Simulation summary

CdHgSeTe (#6), -0.8% uniaxial strain along [001]
functional: MACE-MPA-0 (machine-learned potential)
lowest optical phonon at the zone centre (negative if imaginary): 21.70 cm⁻¹

wurtzite SiGe (P63mc), at 4 GPa
functional: GFN1-xTB (tight binding)
lowest optical phonon at the zone centre (negative if imaginary): 54.47 cm⁻¹